RuO2 in Pa-3 | r2SCAN meta-GGA | unit cell volume (Z = 4) 113.6 Å³ | volume per atom 9.470 Å³